{"compound": "Ga2Al2P3Sb", "space_group": "Cmm2, No. 35", "method": "r2SCAN+SOC", "volume of the unit cell [Å³]": 358.3, "number of atoms in the cell": 16}
{"compound": "Sn2Te", "space_group": "P63/mmc, No. 194", "method": "PET-OMat-S (machine-learned potential)", "volume of the conventional unit cell (6 atoms) [Å³]": 187.3, "volume per atom [Å³]": 31.22}
{"compound": "In3Ga2Sb5", "space_group": "R3m", "method": "r2SCAN", "unit-cell volume (hexagonal axes) [Å³]": 980.4, "number of formula units Z": 3, "volume per atom [Å³]": 32.68}
{"compound": "CuMg6MnO8", "space_group": "P4/mmm, No. 123", "method": "r2SCAN+U", "unit cell volume [Å³]": 152.0, "number of formula units Z": 1}
{"compound": "Nb5Ta2", "space_group": "R-3m, No. 166", "method": "PET-OMAD-S (machine-learned potential)", "volume of the unit cell (hexagonal axes) [Å³]": 369.2, "number of atoms in the cell": 21}
{"compound": "Pb3Sn2MgS6", "space_group": "C2/m", "method": "PET-OMAD-S (machine-learned potential)", "cell volume (24 atoms) [Å³]": 568.2}
{"compound": "MgPbSSe", "space_group": "R3m, No. 160", "method": "PBEsol", "volume of the unit cell (hexagonal axes, Z = 3) [Å³]": 274.8, "volume per atom [Å³]": 22.90}
{"compound": "LiFeS2", "space_group": "P-3m1, No. 164", "method": "SevenNet-l3i5 (machine-learned potential)", "volume of the unit cell [Å³]": 57.15, "number of atoms in the cell": 4}